Simulation summary

Sr2ZnSbP (Cmc21)
functional: r²SCAN+rVV10
atomic volume: 28.8 Å3/atom

Ca₂ZnSnO₅ (Cmc2₁)
functional: HSE06 hybrid DFT
calculated lowest direct bandgap: 3.72 eV
calculated energy gap including spin-orbit interaction: 3.72 eV
calculated direct band gap with SOC: 3.72 eV

Cu₇Si(110) surface (Fm3̄m), outermost layer Cu₃Si, subsurface 4 Cu
functional: r2SCAN meta-GGA
electron work function: 4.43 eV

RbV₂TeO₈ (P3̄)
functional: r2SCAN meta-GGA
magnetization M: 0.00 μ_B/atom

Cu₄Au₄In (Cm)
functional: BLYP
remark: doubtful: it includes the strain energy of another functional's geometry
E_f: 0.08 eV/atom

Ca₆In₂O (Fm3̄m)
functional: r2SCAN meta-GGA
number of electrons in occupied 5s states per In atom: 1.6
barycentre of the filled part of the In 5s band referenced to the Fermi energy: -5.10 eV
number of electrons in occupied 5p states per In atom: 3.8
barycentre of the filled part of the In 5p band referenced to the Fermi energy: -1.03 eV
number of electrons in occupied 2p states per O atom: 5.4
barycentre of the filled part of the O 2p band referenced to the Fermi energy: -5.29 eV

Pr₂OCl₃ (C2/m)
functional: r²SCAN+rVV10
conduction-band effective mass: 3.30 m0

ZrTiCo₂Ir₂Zn₂ (P4̄m2)
functional: r2SCAN meta-GGA
maximum integrated spin magnetization within an atomic sphere: 1.25 μB
energy difference E_non-AM − E_AM between the most stable non-altermagnetic and altermagnetic orders: -9.7 meV per magnetic atom

K2BaMnV2O8 (P-3m1), O 1s core level, reference: IrO2, in space group 136
functional: r2SCAN meta-GGA
E_B referred to the valence-band maximum (VBM): 529.32 eV
core-electron binding energy shift (ΔCEBE): -0.68 eV
initial-state core-level shift: -2.00 eV
final-state contribution to the CLS: 1.32 eV

Pd6PtGe (Cmmm)
functional: r2SCAN meta-GGA
number of electrons in occupied 4p states per Ge atom: 2.5
barycentre of the filled part of the Ge 4p band referenced to the Fermi energy: -4.44 eV

InPO₄(011) with a GaP(100) overlayer
functional: r²SCAN+rVV10
minimum interfacial distance: 1.96 Å

AuIn (P63/mmc)
functional: LAK
E_f: -0.25 eV/atom
experimental value: AuIn (phase not stated): formation enthalpy -10.8 kcal/mol (298.15 K)

Ti4GaAlO2 (P-6m2)
functional: r2SCAN meta-GGA
electronic DOS at the Fermi energy: 0.63 per eV per atom

MoFeCo₆ (P4/mmm)
functional: r2SCAN meta-GGA
electronic DOS at the Fermi energy: 0.95 per eV per atom

In4GaP3Sb2 (R3m), at 2 GPa
functional: HSE06 hybrid DFT
calculated band gap E_g: 0.00 eV

Ti₂CN (R3̄m)
functional: r²SCAN with the coupling to phonons
r2SCAN electronic specific heat coefficient γ, including any spin-orbit correction: 4.51 mJ/(mol K²)